Calculated properties

| Compound | Symmetry | Theory | Result |
|---|---|---|---|
| CrMnW | Imma | r2SCAN meta-GGA | W-site Vzz -4.94 ×10²¹ V/m²; quadrupole asymmetry parameter for tungsten 0.71; Cr-site Vzz 2.06 ×10²¹ V/m²; quadrupole asymmetry parameter for chromium 0.82; magnitude of CQ(Cr) 7.48 MHz; Cr NQR frequency ν_NQR (highest line) 4.13 MHz |
| Hf2InNZr | P4/mmm | r2SCAN meta-GGA | N-site Vzz 2.57 ×10²¹ V/m²; quadrupole asymmetry parameter for nitrogen 0.00; magnitude of CQ(N) 1.27 MHz; N NQR frequency ν_NQR (highest line) 0.952 MHz |
| Cs2ReI2Br4 | I4/mmm | r2SCAN+rVV10 | Br-site Vzz 31.9 ×10²¹ V/m²; quadrupole asymmetry parameter for bromine 0.04; magnitude of CQ(Br) 238 MHz; Br NQR frequency ν_NQR (highest line) 119 MHz |
| cubic B7BrCu3O13 | - | r2SCAN+U | Cu-site Vzz -20.6 ×10²¹ V/m²; quadrupole asymmetry parameter for copper 0.00; magnitude of CQ(Cu) 110 MHz; Cu NQR frequency ν_NQR (highest line) 54.9 MHz; Br-site Vzz 0.005 ×10²¹ V/m²; quadrupole asymmetry parameter for bromine 0.00 |